Calculated properties

Task: estimate the optB88-vdW result for a (110) film of Nb5Pd4As4 (approximately 7 Å thick, with Ni on the outermost Pd sites).
Answer: density of states within about 0.2 eV of the Fermi level 0.475 states/eV per atom